{"formula": "CuPt-type InAlP2", "xc": "PET-MAD-S 1.6 (machine-learned potential)", "unit-cell volume (hexagonal axes) [Å³]": 276.4, "number of atoms in the cell": 12}
{"formula": "La3Pt3InSn2", "sg": "Amm2", "xc": "r2SCAN+SOC", "unit-cell volume (18 atoms) [Å³]": 428.5}
{"formula": "LiCaFeAs2", "sg": "Cmc21", "xc": "r2SCAN meta-GGA", "unit-cell volume [Å³]": 400.2, "number of formula units Z": 4}
{"formula": "VMoGe2Si2", "sg": "F222", "xc": "r2SCAN meta-GGA", "unit-cell volume [Å³]": 336.1, "number of atoms in the cell": 24}
{"formula": "CsAlO2", "sg": "Fd-3m", "xc": "LAK", "unit-cell volume (Z = 8) [Å³]": 543.2, "volume per atom [Å³]": 16.98}
{"formula": "Nb2S3", "sg": "C2/m", "xc": "DFT (PBEsol)", "unit-cell volume [Å³]": 343.8, "number of formula units Z": 4}
{"formula": "Ca3La2", "sg": "R-3m", "xc": "DFT (PBEsol)", "unit-cell volume (hexagonal axes) [Å³]": 568.9, "number of formula units Z": 3}
{"formula": "LiB3O4F2", "sg": "P-4", "xc": "rev-vdW-DF2", "unit-cell volume [Å³]": 105.5, "number of atoms in the cell": 10, "volume per atom [Å³]": 10.55}
{"formula": "WMo2Ni2", "sg": "I4mm", "xc": "r2SCAN meta-GGA", "unit-cell volume [Å³]": 136.3, "number of atoms in the cell": 10, "volume per atom [Å³]": 13.63}
{"formula": "BaLaTe2F", "sg": "P4/nmm", "xc": "r2SCAN meta-GGA", "unit-cell volume (Z = 2) [Å³]": 334.9, "volume per atom [Å³]": 33.49}
{"formula": "NiAg2Ir4", "sg": "Cm", "xc": "DFT (PBEsol)", "unit-cell volume (14 atoms) [Å³]": 198.3}
{"formula": "BaTiIr6Si4", "sg": "P6/mmm", "xc": "DFT (PBEsol)", "unit-cell volume [Å³]": 194.4, "number of formula units Z": 1, "volume per atom [Å³]": 16.20}